| Formula | Space group | Theory | Result |
|---|---|---|---|
| Re3SnSbAs5 | Fmm2 | hybrid DFT (HSE06) | theoretical direct band gap 1.68 eV; theoretical band gap with SOC 1.42 eV |
| CuCoSe2Br4 | C2 | hybrid DFT (HSE06) | theoretical direct band gap 1.24 eV |
| Mn3As2 | P21/m | hybrid DFT (HSE06) | theoretical direct band gap 1.23 eV |
| Cd(NH3)I2 | Cm | hybrid DFT (HSE06) | theoretical direct band gap 3.20 eV |
| CsLuS2 | R-3m | hybrid DFT (HSE06) | theoretical direct band gap 3.75 eV |
| KHgSnF6 | P-1 | hybrid DFT (HSE06) | theoretical direct band gap 4.00 eV; theoretical band gap with SOC 3.97 eV |
| RbCuCoF7 | P21 | r2SCAN+U | theoretical direct band gap 1.97 eV |
| Lu2ZrO3F4 | Aem2 | hybrid DFT (HSE06) | theoretical direct band gap 6.00 eV |
| Na2MgTiS4 | I-4 | hybrid DFT (HSE06) | theoretical direct band gap 3.65 eV |
| CsPbI3 | P63/mmc | hybrid DFT (HSE06) | theoretical direct band gap 3.22 eV |
| NH4ICl2 | P-421m | hybrid DFT (HSE06) | theoretical direct band gap 3.31 eV |
| KNa2Ag2Cl5 | Immm | DFT (r2SCAN) | theoretical direct band gap 2.73 eV |
| thortveitite-type Sc2Si2O7 | - | hybrid DFT (HSE06) | theoretical direct band gap 6.58 eV |
| hexagonal GeSb2Te4 | - | hybrid DFT (HSE06) | theoretical direct band gap 0.66 eV |
| KH2ClF6 | C2/m | hybrid DFT (HSE06) | theoretical direct band gap 5.95 eV; theoretical density 1.74 g/cm^3; energy relative to competing phases 54 meV atom⁻¹ |
| CsAgHfS3 | Cmcm | hybrid DFT (HSE06) | theoretical direct band gap 1.81 eV |